First-principles data

tetragonal Sr3Ga2O6 (I4/mmm, No. 139), Ga on the Sr site, site 2a at 0 0 0 / HSE / (0/+) donor level above the valence band: 2.83 eV / (0/+) donor level below the conduction band: 0.02 eV